Formula  Symmetry  System  expt.  Functional  Calculated band-gap energy [eV]
monoclinic silver fluoride Ag₅F₆  C2/m  -  -  r2SCAN meta-GGA  0.00
rhombohedral In₆AlP₅Sb₂  R3m  (0001)-plane biaxial strain: -1.2%  -  DFT (PBEsol)  0.00
tetragonal SrYCu₂ intermetallic  P4/mmm  -  -  r2SCAN meta-GGA  0.00
trigonal RbY(SeO₄)₂  P3̄  -  -  r2SCAN meta-GGA  4.93
CdSiP₂ chalcopyrite  -  -  band gap = 2.2 eV (chalcopyrite, 298 K)  r2SCAN meta-GGA  1.61
orthorhombic LaFe₂GeN  Cmcm  -  -  r2SCAN meta-GGA  0.00
SbOF3  P42/mnm  -  -  r2SCAN+rVV10  2.92
Ruddlesden-Popper Ba₂SnO₄  -  uniaxially strained by +1% along [110]  -  HSE06 hybrid DFT  4.33
monoclinic Mg(NO₃)₃  Cc  -  -  HSE06 hybrid DFT  0.26
monoclinic thallium lead copper bromide Tl₂PbCu₂Br₆  C2/m  -  -  r2SCAN+rVV10  1.88
C10H13BrO2  P21  -  -  r2SCAN+rVV10  3.17
orthorhombic calcium sulfide CaS₃  Aea2  in the unit cell of SrS₃  -  HSE06 hybrid DFT  2.09
orthorhombic In₃P₂As (100) surface  Pmn2₁  4.2 Å thin film  -  HSE06 hybrid DFT  2.38
Cu4S5  I-42m  -  -  r2SCAN+rVV10  0.00
wurtz-stannite Cu₂CdSiS₄  -  uniaxially strained by +0.75% along [010]  unstrained Cu2CdSiS4 (wurtz-stannite, Pmn21): band gap = 2.45 eV (300 K, indirect)  DFT (PBEsol)  1.07
hexagonal Zr₅Pb₃ intermetallic  P6₃/mcm  -  band gap = 0 eV (D8_8, a metal, no gap)  r2SCAN+rVV10  0.00
orthorhombic lead cadmium uranium oxide PbCdUO₆  Cmmm  -  -  HSEsol  1.59
rhombohedral zinc indium oxide Zn₃In₂O₆  R3m  -  Zn3In2O6 (lamellar, wurtzite-type ZnO slabs interspersed with InO3 lamella, R-3m): band gap = 2.6 eV  r2SCAN0  3.32
tetragonal Al₄GaN₄As  I4̄m2  +3% [001] uniaxial strain, lateral dimensions fixed  -  HSE06 hybrid DFT  0.00
monoclinic calcium zinc silicide Ca₃Zn₂Si₂  C2/m  -  -  r2SCAN meta-GGA  0.00
CaF2-type PtAl₂  -  -  band gap = 0 eV (a metal, no gap)  HSE06 hybrid DFT  0.00
tetragonal TiCu₂Al intermetallic  P4/mmm  -  -  r2SCAN meta-GGA  0.00
hexagonal ZrPd₂Zn intermetallic  P6₃/mmc  -  -  r2SCAN meta-GGA  0.00
monoclinic Li₃SiF₇  Cm  -  -  HSE06 hybrid DFT  9.42
ZrAg3Si  Cmcm  -  -  r2SCAN meta-GGA  0.00
monoclinic bismuth vanadium selenide Bi₂VSe₄  C2/m  -  -  HSE06 hybrid DFT  1.30
rhombohedral Ti₃TaFe₂Ru₆Ge₄  R3̄m  -  -  r2SCAN meta-GGA  0.00
triclinic strontium iron fluoride SrFeF₆  P1̄  -  -  r2SCAN+U  0.49
monoclinic lithium lead selenide Li₂Pb₂Se₃  C2/m  in the unit cell of Li₂Sn₂Se₃  -  sX-LDA  0.32
orthorhombic scandium telluride Sc₂Te  Immm  -  -  HSE06 hybrid DFT  0.00
triclinic C₉H₁₂BrNO₃S  P1̄  -  -  HSE06 hybrid DFT  5.87
SiGeO4  P1  -  -  HSE06 hybrid DFT  6.41